Calculated properties

crystal; space group; theory; remark; result
Na2MgZnSbAs; Pmm2; PET-OMAD-S (machine-learned potential); -; "unit cell volume 143.0 Å³; number of formula units Z 1; volume per atom 23.83 Å³"
CsNaS; P4/nmm; r2SCAN; -; unit cell volume (6 atoms) 181.2 Å³
Zn2HfO4; P4122; B3LYP; -; "unit cell volume 339.6 Å³; number of formula units Z 4; volume per atom 12.13 Å³"
CuGePd14; Amm2; r2SCAN; -; unit cell volume (32 atoms) 471.4 Å³
BaO6SnSrTi; P4/nmm; PBE; doubtful: the cells may differ in a second way, such as a distortion that only some of them made, so their differences needn't come from the stated change; unit cell volume (Z = 2) 269.4 Å³
InTe3; P4/nmm; r²SCAN+rVV10; -; "unit cell volume 249.6 Å³; number of formula units Z 2"
Ba3In4O9; R-3; PBEsol; -; "unit cell volume (hexagonal axes) 733.9 Å³; number of atoms in the cell 48"
Cu5Lu6NiSi6; P-62m; r2SCAN; -; unit cell volume (18 atoms) 311.2 Å³
Nb5Sb2Ti; P-4m2; r2SCAN; -; "unit cell volume 146.3 Å³; number of atoms in the cell 8"
Li2Pb2S3; R-3m; r²SCAN+rVV10; -; unit cell volume (hexagonal axes, 21 atoms) 458.2 Å³
C3Si2Ta; P3m1; PET-OMat-S (machine-learned potential); -; "unit cell volume 140.9 Å³; number of formula units Z 2; volume per atom 11.75 Å³"
ordered In1.875Al0.125O3; Aea2; r2SCAN; -; unit cell volume (160 atoms) 2075 Å³